First-principles data

Within r2SCAN meta-GGA, NiAs-type NiS is found to have a formation energy of -0.5 eV/atom. When NiS (P63/mmc) is measured, the formation enthalpy is -0.481 eV/atom (NiAs type, 298 K).